Computed values

With r2SCAN meta-GGA, we obtain for YScAg2Ge2 [No. 156] a cell volume V (Z = 1) of 119.5 Å³.
With DFT-LDA, we obtain for CsRbCaBrI3 [No. 44] a cell volume V (14 atoms) of 591.7 Å³.
Calculations on Gd2Mo2O7 [No. 227] with r2SCAN meta-GGA yield a cell volume V of 1109 Å³ and a number of formula units Z of 8.
Calculations on CdZnW2O8 [No. 3] with PET-OMat-S (machine-learned potential) yield a cell volume V of 149.2 Å³ and a number of formula units Z of 1.
Calculations on Ti2Mo2GeSi [P4mm] with HISS yield a cell volume V (6 atoms) of 91.96 Å³.
With DFT (PBE), we obtain for CsAg3Se2 [No. 12] a cell volume V (24 atoms) of 652.3 Å³.
Calculations on SOI2 [No. 11] with rev-vdW-DF2 yield a cell volume V of 235.2 Å³ and a number of atoms in the cell of 8.
With r2SCAN meta-GGA, we obtain for Nb4Al4Si2C9 [No. 164] a cell volume V of 210.7 Å³, a number of atoms in the cell of 19 and a volume per atom of 11.09 Å³.
Calculations on Na2CdCl4 [No. 65] with BEEF-vdW yield a cell volume V (Z = 2) of 362.4 Å³.
With SevenNet-0+D3(BJ) (machine-learned potential), we obtain for Ba3SiO5 [I4/mcm] a cell volume V of 608.0 Å³, a number of formula units Z of 4 and a volume per atom of 16.89 Å³.
Calculations on LuTiGe [No. 129] with DFT (PBEsol) yield a cell volume V (Z = 2) of 116.0 Å³ and a volume per atom of 19.33 Å³.
Calculations on TaRhGa [No. 62] with r2SCAN meta-GGA yield a cell volume V of 185.4 Å³ and a number of atoms in the cell of 12.